Calculated properties

Within DFT (r2SCAN), the Ni2Ge/O-terminated diamond(001) interface is found to have a specific interfacial energy of -0.50 J m-2. Within r2SCAN+rVV10, Ag2HgSnS4 in Pmn21 is found to have an occupation n_4d per Ag atom of 9.8, a centre of gravity of the occupied Ag 4d states with respect to the top of the valence band of -3.13 eV, an occupation n_5d per Hg atom of 10, a centre of gravity of the occupied Hg 5d states with respect to the top of the valence band of -6.80 eV, an occupation n_5s per Sn atom of 1.2 and a centre of gravity of the occupied Sn 5s states with respect to the top of the valence band of -8.97 eV. Within DFT (r2SCAN), hexagonal V4AuZnC2 in P-6m2 is found to have an average volume per atom of 12 Å3/atom. Within DFT (r2SCAN), RbZn13 in Fm-3c is found to have an ω_p of 3.52 eV, a Fermi velocity v_F (rms) of 7.61 ×10⁵ m/s and a resistivity–mean free path product (ρλ) of 31.1 ×10⁻¹⁶ Ω m². Within HSE06 + spin-orbit coupling, the junction between GaSb and In0.625Al0.1875Ga0.1875As0.5Sb0.5, strained to GaSb (001) is found to have a valence band offset (first layer relative to the second layer) of 0.300 eV and a theoretical band gap E_g of the first layer of 0.589 eV. Ba2Pt6InAl in R-3m was studied in DFT (r2SCAN), where its ε_2 at 0.5 eV excluding the intraband (Drude) term equals 49, its ε_2 at 0.75 eV excluding the intraband (Drude) term equals 32, its ε_2 at 1 eV excluding the intraband (Drude) term equals 37, its ε_2 at 1.25 eV excluding the intraband (Drude) term equals 27, its ε_2 at 1.5 eV excluding the intraband (Drude) term equals 29 and its ε_2 at 2 eV excluding the intraband (Drude) term equals 17. The (100) surface plane of harmunite (CaFe2O4) was studied in DFT (r2SCAN), where its γ_surf equals 1.2 J m-2. Within r2SCAN+rVV10 shifted to the HSE06 gap, monoclinic K5SnSb3 in P2_1/c is found to have a 589 nm refractive index for polarization 56° off the c-axis of 2.60, a refractive index n_b at 589 nm of 2.64 and a n(589 nm) at 25° from the a axis of 3.34. tetragonal Mg4Pt5Ga in P4/mmm was studied in DFT (r2SCAN), where its shear modulus μ equals 58.9 GPa, its modulus of elasticity equals 156 GPa, its Poisson's ratio equals 0.32, its calculated density equals 12.4 g/cm³, its hydrostatic bulk modulus equals 145 GPa and its universal anisotropy equals 0.73. P42/mnm MnO2(100) on Fm-3m Cs2SnCl6(110) was studied in r2SCAN+rVV10, where its work of separation per unit area equals 0.140 J m-2, its minimum interfacial distance equals 3.12 Å and its interface dipole (ID) equals 0.185 eV. delta-CsPbI3 in Pnma was studied in HSEsol, where its theoretical E_g (direct) equals 3.16 eV. Within r2SCAN + spin-orbit coupling, free holes in triclinic Ba(AsF6)F in P-1 is found to have a Seebeck coefficient at 600 K and a carrier concentration of 1e+18 cm⁻³ of 737 μV/K, a Seebeck coefficient at 600 K and a carrier concentration of 1e+19 cm⁻³ of 538 μV/K, a Seebeck coefficient at 600 K and a carrier concentration of 1e+20 cm⁻³ of 339 μV/K and a Seebeck coefficient at 600 K and a carrier concentration of 1e+21 cm⁻³ of 128 μV/K. Within DFT (r2SCAN), monoclinic HfMnAu4 in C2/m is found to have a Hf 5d contribution to N(E_F) in states per eV per Hf atom of 0.73, a Mn 3d contribution to N(E_F) in states per eV per Mn atom of 0.17 and an Au 5d contribution to N(E_F) in states per eV per Au atom of 0.051. Within r2SCAN+U, monoclinic PrFeGe2O7 in P2_1/c is found to have an energy separation to the next valence band of the same spin of 0.00 eV. Within hybrid DFT (HSE06), a Ti atom occupying a W site (Ti_W) in O-W glass (25 at.% W, balance O) (remark: this method failed its lab check; a learned potential made the glass) is found to have a standard deviation of the thermodynamic transition level ε(0/-1) with respect to the VBM, over sites of 0.34 eV, a standard deviation of the thermodynamic transition level ε(-1/-2) with respect to the VBM, over sites of 0.46 eV and a standard deviation of the thermodynamic transition level ε(0/-2) with respect to the VBM, over sites of 0.34 eV. Within r2SCAN+U, LaFeO2(O2) in P-1 is found to have a K_0 of 114 GPa. monoclinic Pb3STeSe in C2/m ((100)-plane biaxial strain: +1.2%) was studied in r2SCAN+rVV10, where its electron effective mass m* equals 0.15 m_0. Within DFT (r2SCAN), GdBiO4 in C2/c (at 600 K) is found to have a lattice thermal conductivity of 2.4 W m-1 K-1, a lattice contribution to thermal conductivity in the isotopically pure limit of 2.4 W m-1 K-1, a phonon thermal conductivity for a grain size of 100 nm of 2.0 W m-1 K-1, a phonon thermal diffusivity of 0.83 mm²/s, a C_V per unit volume of 2.87 MJ/(m³ K) and a heat-capacity-weighted anharmonic linewidth (% of frequency) of 5.3. the YSi/Si(110) interface was studied in DFT (r2SCAN), where its specific interfacial energy equals 0.908 J m-2. BaSrMg2Si2 in P4mm was studied in DFT (LDA), where its theoretical energy band gap equals 0.0 eV. Within r2SCAN+U, Fe10O11F9 in P1 is found to have an occupation n_3d per Fe atom of 5.6, a centre of gravity of the occupied Fe 3d states with respect to the top of the valence band of -5.78 eV, an occupation n_2p per O atom of 5.1, a centre of gravity of the occupied O 2p states with respect to the top of the valence band of -2.65 eV, an occupation n_2p per F atom of 5.7 and a centre of gravity of the occupied F 2p states with respect to the top of the valence band of -4.51 eV. Within HSE06+D3, orthorhombic Zn2BeO3 in Cmc2_1 is found to have a magnetization M of 0.0 μB per atom. Within DFT (r2SCAN), tetragonal Hf4CuP in P4/mcc is found to have a DOS at E_F with SOC of 0.80 per eV per atom and an atomization energy per atom with SOC of 5.80 eV/atom. a hexagonal TiFe6Ge6(0001) slab in P6/mmm was studied in DFT (r2SCAN), where its adsorption energy of the undissociated H2O molecule with the r²SCAN meta-GGA equals -0.28 eV.